According to r2SCAN+rVV10, triclinic C24H16Cu4N30 (P-1) has an effective mass of holes at 4° to the a-axis of 14 m_0 and a mh* (8° from c*) of 49 m_0.
According to DFT-r2SCAN, orthorhombic SrSnS3 (Pnma) has a pressure shift rate of the highest-frequency vibrational mode of 4.7 cm-1/GPa, a Grüneisen parameter of the highest-frequency mode of 0.76, a lowest mode Grüneisen parameter γi, excluding modes below 50 cm-1 of 0.34 and a B of 55 GPa.
At the DFT-r2SCAN level, tetragonal Ti2AuSn (P4/mmm) shows an average interband ε₂ between 800 and 2500 nm of 26.
According to DFT-r2SCAN, TiPt2Zn (I4/mmm) has an average interband ε₂ between 800 and 2500 nm of 34.
At the DFT-r2SCAN level, tetragonal Ta4Si (P4/mbm) shows an enthalpy of formation of -0.29 eV per atom.
According to DFT-r2SCAN, LaRu2GeP (I4mm) has an absolute value of eQV_zz/h at the ruthenium nucleus of 28.3 MHz, a max. NQR freq. (Ru) of 7.93 MHz, a principal EFG component Vzz at the Ge site of 8.21 ×10²¹ V/m², an EFG asymmetry (Ge) of 0.00, an absolute value of eQV_zz/h at the germanium nucleus of 38.9 MHz and a max. NQR freq. (Ge) of 6.49 MHz.
According to DFT-r2SCAN, tetragonal HfPd5Sb (P4/mmm) has a R(450 nm) of 58 %, a R(550 nm) of 60 %, a R(633 nm) of 60 % and a R(650 nm) of 60 %.
At the AM05 level, trigonal CsGeO6Br (P312) (remark: without LO-TO splitting) shows a highest phonon wavenumber at q = 0 (without LO–TO splitting) of 661 cm⁻¹.
According to r2SCAN+U, tetragonal Ba2CrO3Cl (P4/nmm) has a spacing between the uppermost valence band and the next one of like spin of 0.04 eV.
According to DFT-r2SCAN, orthorhombic La2AlSi2 (Immm) has a minimum optical phonon frequency ω_min at the Γ point (imaginary modes negative) of 98.45 cm⁻¹.
According to PET-OMAD-S (machine-learned potential), rhombohedral BeZn4Se5 (R3m) has a minimum optical phonon frequency ω_min at the Γ point (imaginary modes negative) of 38.35 cm⁻¹, a directionally averaged lattice thermal conductivity κL at 300 K of 14.71 W/m·K, a 300 K lattice thermal conductivity (LTC) transverse to the c axis of 16.09 W/m·K and a mean phonon thermal conductivity κph at 300 K, excluding phonon-isotope scattering of 15.42 W/m·K.
At the MACE-MPA-0 (machine-learned potential) level, L10 VIr (P4/mmm) (-0.5% biaxial strain in the (100) plane) shows a minimum optical phonon frequency ω_min at the Γ point (imaginary modes negative) of 108.5 cm⁻¹.